- tetragonal Ca2MgZn4Ge3 in #115: r2SCAN meta-GGA stiffness matrix element C11 123 GPa, stiffness matrix element C12 33.9 GPa, stiffness matrix element C13 31.8 GPa, stiffness matrix element C33 140 GPa, stiffness matrix element C44 44.5 GPa, stiffness matrix element C66 35.1 GPa
- rhombohedral CoMnCr2O6 in #146: r2SCAN+U stiffness matrix element C15 -2.4 GPa
- CuC6O4N8H4 in P-1: r2SCAN+rVV10 stiffness matrix element C44 5.3 GPa, stiffness matrix element C55 13.2 GPa, stiffness matrix element C66 12.1 GPa, stiffness matrix element C14 2.3 GPa, stiffness matrix element C15 -6.2 GPa, stiffness matrix element C16 -4.1 GPa
- monoclinic Bi3IrS6 in #11: r2SCAN+rVV10 stiffness matrix element C46 -3.1 GPa
- monoclinic Ag2Rh2TiS6 in #12: r2SCAN meta-GGA (remark: elastically unstable) stiffness matrix element C46 7.7 GPa
- tetragonal LaAu2Zn2 in #129: r2SCAN meta-GGA (remark: elastically unstable) stiffness matrix element C11 119 GPa, stiffness matrix element C12 65.5 GPa, stiffness matrix element C13 91.5 GPa, stiffness matrix element C33 106 GPa, stiffness matrix element C44 13.0 GPa, stiffness matrix element C66 -7.8 GPa
- CaZnCo2F8 in Cmmm: r2SCAN+U stiffness matrix element C11 193 GPa, stiffness matrix element C12 23.2 GPa, stiffness matrix element C13 94.9 GPa, stiffness matrix element C22 182 GPa, stiffness matrix element C23 67.0 GPa, stiffness matrix element C33 188 GPa
- monoclinic Sc2HfZr3N6 in #12: r2SCAN meta-GGA stiffness matrix element C11 479 GPa, stiffness matrix element C12 125 GPa, stiffness matrix element C13 145 GPa, stiffness matrix element C22 479 GPa, stiffness matrix element C23 145 GPa, stiffness matrix element C33 460 GPa
- orthorhombic BaAg2SnSe4 in #40: r2SCAN+rVV10 stiffness matrix element C11 78.3 GPa, stiffness matrix element C12 27.9 GPa, stiffness matrix element C13 34.8 GPa, stiffness matrix element C22 52.9 GPa, stiffness matrix element C23 20.4 GPa, stiffness matrix element C33 70.2 GPa
- triclinic C9H6O7Sr in #2: r2SCAN+rVV10 stiffness matrix element C44 4.1 GPa, stiffness matrix element C55 29.5 GPa, stiffness matrix element C66 7.7 GPa, stiffness matrix element C14 -2.0 GPa, stiffness matrix element C15 -2.7 GPa, stiffness matrix element C16 -4.2 GPa
- tetragonal MgCu5Ga2 in #123: r2SCAN meta-GGA stiffness matrix element C11 216 GPa, stiffness matrix element C12 33.8 GPa, stiffness matrix element C13 111 GPa, stiffness matrix element C33 131 GPa, stiffness matrix element C44 89.5 GPa, stiffness matrix element C66 14.3 GPa
- monoclinic Rb2CeAg2Se4 in #12: r2SCAN+rVV10 stiffness matrix element C11 69.0 GPa, stiffness matrix element C12 18.9 GPa, stiffness matrix element C13 22.6 GPa, stiffness matrix element C22 69.7 GPa, stiffness matrix element C23 22.2 GPa, stiffness matrix element C33 52.7 GPa
- C14H8Mn2N2O10 in P21/c: r2SCAN+rVV10 stiffness matrix element C46 -6.4 GPa
- trigonal NiCu2 in #164: r2SCAN meta-GGA stiffness matrix element C11 316 GPa, stiffness matrix element C12 131 GPa, stiffness matrix element C13 108 GPa, stiffness matrix element C33 331 GPa, stiffness matrix element C44 59.2 GPa, stiffness matrix element C14 -33.5 GPa
- C4HBr2NO2 in P21/c: r2SCAN+rVV10 stiffness matrix element C44 6.4 GPa, stiffness matrix element C55 13.9 GPa, stiffness matrix element C66 9.6 GPa, stiffness matrix element C15 7.6 GPa, stiffness matrix element C25 9.8 GPa, stiffness matrix element C35 2.0 GPa
- orthorhombic NaClO4 in #63: r2SCAN meta-GGA stiffness matrix element C44 15.8 GPa, stiffness matrix element C55 3.4 GPa, stiffness matrix element C66 16.0 GPa
- tetragonal ZrTiCo in #129: r2SCAN meta-GGA stiffness matrix element C11 183 GPa, stiffness matrix element C12 122 GPa, stiffness matrix element C13 109 GPa, stiffness matrix element C33 234 GPa, stiffness matrix element C44 34.7 GPa, stiffness matrix element C66 69.3 GPa
- rhombohedral Mg3Cr3O8 in #166: r2SCAN+U stiffness matrix element C11 321 GPa, stiffness matrix element C12 129 GPa, stiffness matrix element C13 102 GPa, stiffness matrix element C33 303 GPa, stiffness matrix element C44 67.0 GPa, stiffness matrix element C14 24.4 GPa
- rhombohedral Cs3Tl2Cl9 in #167: r2SCAN+rVV10 stiffness matrix element C11 35.4 GPa, stiffness matrix element C12 13.4 GPa, stiffness matrix element C13 9.8 GPa, stiffness matrix element C33 29.4 GPa, stiffness matrix element C44 7.5 GPa, stiffness matrix element C14 0.2 GPa
- hexagonal Sr2AgAuP2 in #187: r2SCAN meta-GGA stiffness matrix element C11 151 GPa, stiffness matrix element C12 55.7 GPa, stiffness matrix element C13 30.1 GPa, stiffness matrix element C33 90.7 GPa, stiffness matrix element C44 33.7 GPa
- monoclinic Y6PTe3Se2 in #12: r2SCAN+rVV10 stiffness matrix element C11 126 GPa, stiffness matrix element C12 41.0 GPa, stiffness matrix element C13 54.5 GPa, stiffness matrix element C22 125 GPa, stiffness matrix element C23 55.9 GPa, stiffness matrix element C33 117 GPa
- orthorhombic Y2CuGa3 in #25: r2SCAN meta-GGA stiffness matrix element C11 89.2 GPa, stiffness matrix element C12 61.0 GPa, stiffness matrix element C13 56.1 GPa, stiffness matrix element C22 181 GPa, stiffness matrix element C23 48.1 GPa, stiffness matrix element C33 189 GPa
- BaAg(SO4)2 in P-1: r2SCAN meta-GGA stiffness matrix element C44 24.7 GPa, stiffness matrix element C55 31.5 GPa, stiffness matrix element C66 27.0 GPa, stiffness matrix element C14 -13.4 GPa, stiffness matrix element C15 2.9 GPa, stiffness matrix element C16 2.3 GPa
- La2Mo2O7 in I41/a: r2SCAN+U stiffness matrix element C16 0.3 GPa
- triclinic C6H9Br2IN2 in #2: r2SCAN+rVV10 stiffness matrix element C44 5.2 GPa, stiffness matrix element C55 5.1 GPa, stiffness matrix element C66 6.1 GPa, stiffness matrix element C14 0.0 GPa, stiffness matrix element C15 -2.7 GPa, stiffness matrix element C16 -3.7 GPa
- rhombohedral GaZr4Se8 in #166: r2SCAN+rVV10 stiffness matrix element C11 104 GPa, stiffness matrix element C12 17.2 GPa, stiffness matrix element C13 5.0 GPa, stiffness matrix element C33 33.9 GPa, stiffness matrix element C44 19.1 GPa, stiffness matrix element C14 -6.1 GPa
- monoclinic PdAuZn6 in #12: r2SCAN meta-GGA stiffness matrix element C46 16.0 GPa
- monoclinic La3RhC4 in #12: r2SCAN meta-GGA stiffness matrix element C11 250 GPa, stiffness matrix element C12 41.5 GPa, stiffness matrix element C13 74.3 GPa, stiffness matrix element C22 153 GPa, stiffness matrix element C23 69.2 GPa, stiffness matrix element C33 127 GPa
- monoclinic Ca3ZrNb2N6 in #12: r2SCAN meta-GGA stiffness matrix element C46 13.5 GPa
- hexagonal MoBr3 in #193: r2SCAN+U+rVV10 stiffness matrix element C11 24.0 GPa, stiffness matrix element C12 6.0 GPa, stiffness matrix element C13 4.4 GPa, stiffness matrix element C33 58.8 GPa, stiffness matrix element C44 1.9 GPa
- rhombohedral NiIrTe6 in #148: r2SCAN meta-GGA stiffness matrix element C11 119 GPa, stiffness matrix element C12 39.6 GPa, stiffness matrix element C13 54.1 GPa, stiffness matrix element C33 105 GPa, stiffness matrix element C44 11.0 GPa, stiffness matrix element C14 8.9 GPa
- monoclinic Sr3CaSn4O12 in #6: r2SCAN meta-GGA stiffness matrix element C46 -1.0 GPa